First-principles data

Task: estimate the SevenNet-0 (machine-learned potential) result for MgGeIn2Sb2O8 (Cm) (remark: doubtful: it relaxed to a cell whose proportions differ from the given one's by over 8%).
Answer: bulk elastic modulus 39 GPa

Q: What does r2SCAN give for Ba2GeSi3O10 (P2_1, No. 4)?
A: The bulk elastic modulus is 55 GPa.

Task: estimate the PET-OMat-S (machine-learned potential) result for Hf3ZrIr4Ni4 (Cm, No. 8).
Answer: bulk elastic modulus 196 GPa

Task: estimate the MACE-MPA-0 (machine-learned potential) result for HfMo3Ti2N6 (P3m1, No. 156).
Answer: bulk elastic modulus 324 GPa